r2SCAN run on K₅SbO₄F₂ [Amm2, #38] finished: average Bader charge of K = 0.86 e, average Bader charge of Sb = 2.74 e, average Bader charge of O = -1.32 e, average Bader charge of F = -0.88 e
r2SCAN+rVV10 run on Na₂TlHgCl₆ [R3, #146] finished: average Bader charge of Na = 0.89 e, average Bader charge of Tl = 1.04 e, average Bader charge of Hg = 0.95 e, average Bader charge of Cl = -0.63 e
r2SCAN run on Ca2Ir3AgGe4 [P-4m2] finished: average Bader charge of Ca = 1.45 e, average Bader charge of Ir = -1.20 e, average Bader charge of Ag = -0.19 e, average Bader charge of Ge = 0.22 e
r2SCAN run on ZrWB₂ [Amm2, #38] finished: average Bader charge of Zr = 1.57 e, average Bader charge of W = 0.35 e, average Bader charge of B = -0.96 e